DFT results

formula  symmetry  system  functional  remark  result
orthorhombic CuInGe$_2$P$_4$  Pmn2$_1$  -  r²SCAN+rVV10  -  calculated density 4.55 g/cm^3; energy above the convex hull of competing phases 30 meV atom⁻¹; crystal binding energy relative to isolated atoms 3.80 eV per atom
tetragonal ordered Rb$_{0.5}$Li$_{0.5}$Br  P4/nmm  -  HSE06  -  computed minimum direct band gap 5.396 eV
tetragonal Sr$_2$Ag$_4$AuGa$_3$  P-4m2  -  r²SCAN  -  bare conduction-electron plasma energy E$_p$ 5.18 eV; minimum unscreened plasma energy over polarizations 4.06 eV; ħω of the lowest plasmon 8.61 eV; plasmonic figure of merit −ε′/ε″ at 633 nm 1.0; fraction of incident sunlight absorbed by an opaque specimen 26 %; luminous transmittance T$_{lum}$ for a 10 nm thin film 37 %
BaMgAu  P4/nmm  -  r²SCAN+rVV10+SOC  doubtful: it relaxed to a cell whose proportions differ from the given one's by over 8%  formation energy per atom -0.6 eV per atom
hexagonal SrAgSb  P-6m2  -  GGA-PBEsol  -  incompressibility 50 GPa
KNa2Sb  Fm-3m  (111) surface  r²SCAN+rVV10  -  surface ionization energy 2.2 eV
monoclinic NiTeI$_2$  P2$_1$/m  -  r²SCAN+U+rVV10  -  calculated density 5.55 g/cm^3; E$_{form}$ (SOC) -0.065 eV per atom
amorphous Hf73La21Ti6 oxide  -  -  r²SCAN+rVV10  a learned potential made the glass  electronic contribution to the dielectric constant 4.34; zero-frequency dielectric constant 21.0
tetragonal CsBaPaO$_4$  I4mm  -  r²SCAN  -  energy separation between the two highest valence bands 0.20 eV
orthorhombic Dy$_2$ZrS$_5$  Pnma  -  HSE06  4f levels left out  computed minimum direct band gap 2.01 eV
Ba2SrWO6  C2/m  holes  HSE06 + spin-orbit coupling  -  thermoelectric power (TEP) at 900 K with doping of 1e+18 per cubic centimetre 847 uV/K; thermoelectric power (TEP) at 900 K with doping of 1e+19 per cubic centimetre 649 uV/K; thermoelectric power (TEP) at 900 K with doping of 1e+20 per cubic centimetre 451 uV/K; thermoelectric power (TEP) at 900 K with doping of 1e+21 per cubic centimetre 257 uV/K
tetragonal Zr$_4$RhGa  I422  -  r²SCAN  -  ρλ along the worst axis 30.2 ×10⁻¹⁶ Ω m²
a-Ca-Ti (30 at.% Ti, balance Ca)  -  -  r²SCAN  a learned potential made the glass  mass density (ρ) 1.982 g/cm^3; average atomic coordination 12.1; mean bond distance 3.641 angstrom; formation energy relative to the pure elements 0.213 eV per atom
rhombohedral Pb$_2$CdSnSe$_4$  R3m  -0.8% uniaxial strain along [0001]  HSE06  -  average lateral strain 0.265 %
YScN2  P4/mmm  -  r²SCAN + spin-orbit coupling  The undoped crystal's own electrons and holes change the coefficient by 10 μV/K or more up to 10¹⁹ per cm³ at 600 K and up to 10¹⁹ at 900 K, and the second set's often at heavier doping and lower temperature too. Those values, of which some even have their sign reversed, hang on the gap, and on giving electrons and holes the same relaxation time. r2SCAN usually makes a gap too narrow. HSE06 gives these bands a gap of 0.97 eV  ratio of electrical conductivity to relaxation time at 300 K without doping 0.00098 ×10¹⁸ per Ω m s; ratio of electrical conductivity to relaxation time at 600 K without doping 0.16 ×10¹⁸ per Ω m s; ratio of electrical conductivity to relaxation time at 900 K without doping 1.1 ×10¹⁸ per Ω m s
orthorhombic InSbSe$_3$  Cmc2$_1$  recoil-free γ-ray resonance absorption by antimony-121  r²SCAN+rVV10  -  Sb Mössbauer isomer shift with respect to InSb -6.63 mm/s; antimony nuclear quadrupole coupling e²Qq 2.19 mm/s; V$_{zz}$(Sb) -4.99 ×10²¹ V/m²; asymmetry parameter η of the Sb EFG tensor 0.32